Ag3 Cl7 Mn1 in Cm was studied in r2SCAN, where its average on-site plus induced spin moment μs per Mn equals 3.07 μB.

Within r²SCAN+U, Eu2VO4 in C2/m is found to have an average on-site plus induced spin moment μs per Eu of 6.8 μB and an average on-site plus induced spin moment μs per V of 1.38 μB.

Within r²SCAN+U, ScWO4 in Cmmm is found to have an average on-site plus induced spin moment μs per W of 1 μB.

RbBaCrH6 in F-43m was studied in r2SCAN, where its average on-site plus induced spin moment μs per Cr equals 3 μB.

Within r²SCAN+U, Cr1 Mo1 Nb1 O6 in C2/c is found to have an average on-site plus induced spin moment μs per Cr of 3 μB and an average on-site plus induced spin moment μs per Mo of 2 μB.

Within r²SCAN+U, Na2 Ni1 O14 P4 Zr1 in P1 is found to have an average on-site plus induced spin moment μs per Ni of 2 μB.

Within r2SCAN, O6 Pa2 V1 in Pnnm is found to have an average on-site plus induced spin moment μs per V of 3 μB.

Within r²SCAN+U, Cu1 La1 O6 Sb1 Sr1 in Pc is found to have an average on-site plus induced spin moment μs per Cu of 1 μB.